Simulation summary

At the r²SCAN level, orthorhombic rubidium iron fluoride RbFe$_2$F$_6$ [Imma, no. 74] shows a magnetic moment of 0.00 μB per formula unit.

According to r2SCANh, hexagonal thallium vanadium chloride TlVCl$_3$ [P6$_3$/mmc, no. 194] has a magnetic moment of 0.00 μB per formula unit.

At the r²SCAN level, monoclinic BiGa(PO$_4$)$_2$ [C2, no. 5] shows a magnetic moment of 0.00 μB per formula unit.

At the optB86b-vdW level, tetragonal Cr-Pt compound CrPt [P4/mmm, no. 123] (remark: other calculations of this phase find no net moment) shows a magnetic moment of 0.79 μB per formula unit.

According to r2SCAN+U, monoclinic lanthanum vanadium oxide La$_2$VO$_5$ [P2$_1$, no. 4] has a magnetic moment of 0.00 μB per formula unit.

According to PBEsol+SOC, trigonal manganese rhodium antimonide Mn$_2$Rh$_3$Sb [P$\bar{3}$m1, no. 164] has a magnetic moment of 9.30 μB per formula unit.

At the r²SCAN level, monoclinic barium strontium iron oxide BaSr$_{11}$Fe$_8$O$_{24}$ [C2/m, no. 12] shows a magnetic moment of 0.00 μB per formula unit.

According to r2SCAN0, CuSiO$_3$·H$_2$O dioptase has a magnetic moment of 1.00 μB per formula unit.

At the revPBE level, rhombohedral vanadium aluminum oxide VAlO$_3$ [R32, no. 155] (remark: other calculations of this phase find no net moment) shows a magnetic moment of 2.0 μB per formula unit.

According to r²SCAN, cubic Ba$_8$Zr$_3$Sb$_4$O$_{24}$ [Pm$\bar{3}$m, no. 221] has a magnetic moment of 0.00 μB per formula unit.

At the PBE level, gamma′-Ni$_3$Al shows a magnetic moment of 0.74 μB per formula unit.

According to r²SCAN, rhombohedral Sc$_4$C$_2$SI [R$\bar{3}$m, no. 166] has a magnetic moment of 0.00 μB per formula unit.